Calculated properties

PBE0 predicts that the Va_{Zn}–Sn_{In} center in ZnGaInO4 (P2/m, no. 10) (ordered alloy) (remark: the host may rearrange around Sn_In–v_Zn(+1); Sn_In–v_Zn can rearrange into a lower defect; the host may rearrange around v_Zn(0)) has an E_bind (Sn_{In}^• + Va_{Zn}^× ⇌ (Sn_{In}-Va_{Zn})^•, positive means attraction) of 0.08 eV.

HSE06 gives the Sb_{Sn}–Nb_{Sn} center in tetragonal rutile SnO2 an E_bind (EF at the VBM, positive means attraction) of -0.30 eV, an E_bind (EF at midgap, positive means attraction) of -0.30 eV, an E_bind (EF at the CBM, positive means attraction) of -0.23 eV and an E_bind (neutral defects, positive means attraction) of -0.23 eV.

HSE06 predicts that the Sn_{Ge}–N_{Ge} center in diamond-cubic Ge (Fd-3m, no. 227) has an E_bind (EF at the VBM, positive means attraction) of 0.51 eV, an E_bind (EF at midgap, positive means attraction) of 0.47 eV, an E_bind (EF at the CBM, positive means attraction) of 0.39 eV and an E_bind (neutral defects, positive means attraction) of 0.47 eV.

HSE06 gives B on Si's site next to B on Si's site in α-quartz SiO2 (P3221) (remark: the host may rearrange around B_Si–B_Si(0)) an E_bind (EF at the VBM, positive means attraction) of 1.48 eV and an E_bind (neutral defects, positive means attraction) of 2.01 eV.

HSE06 gives the Hf_{Al}–F_{O} center in corundum (Al2O3) (remark: some electrons of F_O–Hf_Al(-3) may be the host's own; some electrons of Hf_Al(-2) may be the host's own) an E_bind (F_{O}′ + Hf_{Al}′′ ⇌ (F_{O}-Hf_{Al})′′′, positive means attraction) of 2.70 eV.

PBE0 predicts that the N_{O}–Al_{Si} center in sinoite (Si2N2O) has an E_bind (Al_{Si}^× + N_{O}^× ⇌ (Al_{Si}-N_{O})^×, positive means attraction) of 0.41 eV, an E_bind (Al_{Si}′ + N_{O}^× ⇌ (Al_{Si}-N_{O})′, positive means attraction) of -0.29 eV and an E_bind (Al_{Si}′ + N_{O}′ ⇌ (Al_{Si}-N_{O})′′, positive means attraction) of -1.71 eV.

PBE0 gives the Va_{Si}–F_{O} center in HfSiO4 (I4_1/amd, no. 141) (remark: F_O–v_Si(+1) can rearrange into a lower defect; the host may rearrange around F_O–v_Si(+1); F_O–v_Si can rearrange into a lower defect; v_Si(0) can rearrange into a lower defect; v_Si can rearrange into a lower defect) an E_bind (F_{O}^• + Va_{Si}^× ⇌ (F_{O}-Va_{Si})^•, positive means attraction) of 2.23 eV.

r²SCAN predicts that the H_{i}–Va_{As} center in cubic AlAs has an E_bind (Va_{As}^• + H_{i}^• ⇌ (Va_{As}-H_{i})^••, positive means attraction) of 1.55 eV, an E_bind (Va_{As}^• + H_{i}′ ⇌ (Va_{As}-H_{i})^×, positive means attraction) of 1.85 eV, an E_bind (Va_{As}^× + H_{i}′ ⇌ (Va_{As}-H_{i})′, positive means attraction) of 1.44 eV and an E_bind (Va_{As}′ + H_{i}′ ⇌ (Va_{As}-H_{i})′′, positive means attraction) of 0.85 eV.

PBE0 predicts that the Hf_{Zr}–Ga_{Zr} center in monoclinic ZrO2 (remark: the host may rearrange around Ga_Zr–Hf_Zr(+1); the host may rearrange around Ga_Zr(+1)) has an E_bind (Ga_{Zr}^• + Hf_{Zr}^× ⇌ (Ga_{Zr}-Hf_{Zr})^•, positive means attraction) of -0.01 eV.

HSE06 predicts that the Va_{N}–Be_{B} center in c-BN (remark: Be_B–v_N(-2) has rearranged away from the named sites; v_N can rearrange into a lower defect) has an E_bind (Be_{B}′ + Va_{N}′ ⇌ (Be_{B}-Va_{N})′′, positive means attraction) of 0.14 eV.

HSE06 predicts that the Re_{W}–Cl_{Se} center in 2H-WSe2 (remark: the donor level of Re_W is probably too deep) has an E_bind (Cl_{Se}^• + Re_{W}^• ⇌ (Cl_{Se}-Re_{W})^••, positive means attraction) of -0.66 eV, an E_bind (Cl_{Se}^• + Re_{W}^× ⇌ (Cl_{Se}-Re_{W})^•, positive means attraction) of 0.20 eV and an E_bind (Cl_{Se}^× + Re_{W}^× ⇌ (Cl_{Se}-Re_{W})^×, positive means attraction) of 0.74 eV.

r²SCAN predicts that the Mg_{C}–As_{C} center in C (Fd-3m, no. 227) has an E_bind (As_{C}^• + Mg_{C}^× ⇌ (As_{C}-Mg_{C})^•, positive means attraction) of 2.66 eV, an E_bind (As_{C}^• + Mg_{C}′ ⇌ (As_{C}-Mg_{C})^×, positive means attraction) of 2.46 eV and an E_bind (As_{C}^• + Mg_{C}′′ ⇌ (As_{C}-Mg_{C})′, positive means attraction) of 2.16 eV.

r²SCAN gives the Sn_{In}–Si_{Ga} center in CuAu-I ordered In0.5Ga0.5As (ordered alloy) an E_bind (Si_{Ga}^• + Sn_{In}^• ⇌ (Si_{Ga}-Sn_{In})^••, positive means attraction) of -0.26 eV.

PBE0 predicts that the F_{i}–Ge_{In} center in bixbyite In2O3 (remark: Ge_In–F_i can rearrange into a lower defect; F_i can rearrange into a lower defect) has an E_bind (Ge_{In}^• + F_{i}^× ⇌ (Ge_{In}-F_{i})^•, positive means attraction) of 0.33 eV and an E_bind (Ge_{In}^• + F_{i}′ ⇌ (Ge_{In}-F_{i})^×, positive means attraction) of 0.63 eV.

PBE0 gives the H_{i}–Va_{Hf} center in HfO2 (Pca2_1, no. 29) (remark: the host may rearrange around v_Hf–H_i(0); the host may rearrange around v_Hf(-1); v_Hf can rearrange into a lower defect) an E_bind (Va_{Hf}′ + H_{i}^• ⇌ (Va_{Hf}-H_{i})^×, positive means attraction) of 1.62 eV.

HSE06 predicts that the Ti_{Hf}–Mg_{Hf} center in ordered Hf0.5Zr0.5O2 (Pc, no. 7) (ordered alloy) (remark: the host may rearrange around Mg_Hf(0)) has an E_bind (Mg_{Hf}^× + Ti_{Hf}^× ⇌ (Mg_{Hf}-Ti_{Hf})^×, positive means attraction) of 0.37 eV.